{"compound": "monoclinic Al2 Cu3 Ni2", "space_group": "C2/m, monoclinic", "method": "HSE06 hybrid DFT", "unit cell volume (Z = 2) [Å³]": 167.4, "volume per atom [Å³]": 11.96}
{"compound": "trigonal Pb1 S2 Se1 Zn2", "space_group": "P3m1, trigonal", "method": "PET-MAD-S 1.6 (machine-learned potential)", "cell volume [Å³]": 149.7, "number of atoms in the cell": 6, "volume per atom [Å³]": 24.95}
{"compound": "monoclinic La1 Mo1 O6 Ra2", "space_group": "C2/m, monoclinic", "method": "r2SCAN+U", "unit cell volume (20 atoms) [Å³]": 330.6}
{"compound": "alpha-TeO2", "method": "HSE06 hybrid DFT", "unit cell volume (Z = 4) [Å³]": 181.4}
{"compound": "tetragonal Cl1 P1 Zn2", "space_group": "I-42d, tetragonal", "method": "SevenNet-0 (machine-learned potential)", "unit-cell volume (16 atoms) [Å³]": 362.0}
{"compound": "Mo4SeS", "space_group": "P3m1", "method": "DFT-LDA", "volume of the unit cell [Å³]": 185.7, "number of formula units Z": 2}
{"compound": "triclinic Ag2 As4 Cu2 Na7 Tl1", "space_group": "P1, triclinic", "method": "r2SCAN+rVV10", "volume of the unit cell [Å³]": 347.5, "number of formula units Z": 1}
{"compound": "fcc La", "method": "WC", "unit cell volume [Å³]": 137.3, "number of atoms in the cell": 4, "volume per atom [Å³]": 34.32}
{"compound": "rhombohedral S1 Ti1", "space_group": "R-3m, rhombohedral", "method": "PET-OMat-S (machine-learned potential)", "volume of the conventional unit cell (hexagonal axes, Z = 9) [Å³]": 274.9, "volume per atom [Å³]": 15.27}
{"compound": "hexagonal Au1 In1 Nd1", "space_group": "P-62m, hexagonal", "method": "DFT (PBEsol)", "cell volume V [Å³]": 212.1, "number of formula units Z": 3, "volume per atom [Å³]": 23.57}
{"compound": "SnO2", "space_group": "C2/m", "method": "HSE06 hybrid DFT", "cell volume V [Å³]": 229.4, "number of atoms in the cell": 18}
{"compound": "rhombohedral C3 Eu2 Fe17", "space_group": "R-3m, rhombohedral", "method": "PBE+U", "conventional cell volume (hexagonal axes, Z = 3) [Å³]": 823.0, "volume per atom [Å³]": 12.47}
{"compound": "Y4RhPt3", "space_group": "Pmm2", "method": "r2SCAN meta-GGA", "volume of the conventional unit cell (8 atoms) [Å³]": 175.0}
{"compound": "orthorhombic Ag1 Cs3 F4", "space_group": "Immm, orthorhombic", "method": "DFT (PBEsol)", "unit cell volume [Å³]": 377.9, "number of atoms in the cell": 16}
{"compound": "ScSbS3", "space_group": "P21/m", "method": "BEEF-vdW", "volume of the unit cell (10 atoms) [Å³]": 249.5}
{"compound": "cubic Ag1 W1", "space_group": "Pm-3m, cubic", "method": "DFT (PBEsol)", "unit-cell volume (2 atoms) [Å³]": 32.05, "volume per atom [Å³]": 16.03}
{"compound": "WGeO4", "space_group": "I-4m2", "method": "RPBE", "unit cell volume (Z = 2) [Å³]": 177.0, "volume per atom [Å³]": 14.75}
{"compound": "trigonal Cd2 Hg1 Se1 Te2", "space_group": "P3m1, trigonal", "method": "PET-OMat-S+D3(BJ) (machine-learned potential)", "cell volume (6 atoms) [Å³]": 197.0}
{"compound": "cubic Hf1 O6 Pb1 Sn1 Ti1", "space_group": "F-43m, cubic", "method": "SevenNet-0 (machine-learned potential)", "volume of the conventional unit cell (Z = 4) [Å³]": 532.9}
{"compound": "monoclinic Cl3 Mo1 Se1", "space_group": "C2/c, monoclinic", "method": "DFT (PBE)", "unit-cell volume (Z = 8) [Å³]": 1155}
{"compound": "Pb2Mg4SSe5", "space_group": "P3m1", "method": "PET-OMat-S (machine-learned potential)", "unit cell volume (12 atoms) [Å³]": 359.5}
{"compound": "orthorhombic Cd2 Ge1 Se4", "space_group": "Ama2, orthorhombic", "method": "r2SCAN meta-GGA", "unit cell volume (Z = 4) [Å³]": 787.1, "volume per atom [Å³]": 28.11}
{"compound": "Be2SnSiSb4", "space_group": "I-4", "method": "r2SCAN meta-GGA", "unit cell volume [Å³]": 423.3, "number of formula units Z": 2}
{"compound": "trigonal Cl9 Cs3 Li1 Pu2", "space_group": "P-3m1, trigonal", "method": "r2SCAN+U", "unit cell volume (15 atoms) [Å³]": 479.8}
{"compound": "tetragonal As1 Hg1 Li1 O4", "space_group": "I-4, tetragonal", "method": "r2SCAN meta-GGA", "unit cell volume (Z = 2) [Å³]": 205.7}
{"compound": "tetragonal Cu1 Li1 Sc2 Se4", "space_group": "I-42m, tetragonal", "method": "HSE06 hybrid DFT", "volume of the unit cell [Å³]": 406.8, "number of formula units Z": 2}
{"compound": "tetragonal Cu8 V1", "space_group": "I4/mmm, tetragonal", "method": "PET-OMat-S (machine-learned potential)", "unit cell volume [Å³]": 218.9, "number of atoms in the cell": 18}
{"compound": "orthorhombic Cl5 Rb1", "space_group": "Fmm2, orthorhombic", "method": "r2SCAN+rVV10", "volume of the unit cell (Z = 4) [Å³]": 745.2, "volume per atom [Å³]": 31.05}
{"compound": "cubic Li3 O12 U4", "space_group": "Im-3, cubic", "method": "r2SCAN meta-GGA", "unit cell volume (38 atoms) [Å³]": 513.8, "volume per atom [Å³]": 13.52}
{"compound": "orthorhombic Ge7 Pb1", "space_group": "Amm2, orthorhombic", "method": "GFN1-xTB (tight binding)", "cell volume [Å³]": 421.4, "number of atoms in the cell": 16}
{"compound": "rhombohedral H1 Li1", "space_group": "R3m, rhombohedral", "method": "TPSSh", "cell volume V (hexagonal axes, Z = 6) [Å³]": 93.22, "volume per atom [Å³]": 7.769}
{"compound": "trigonal Cd3 Hg3 Se5 Te1", "space_group": "P3m1, trigonal", "method": "SG4", "cell volume V (12 atoms) [Å³]": 354.6, "volume per atom [Å³]": 29.55}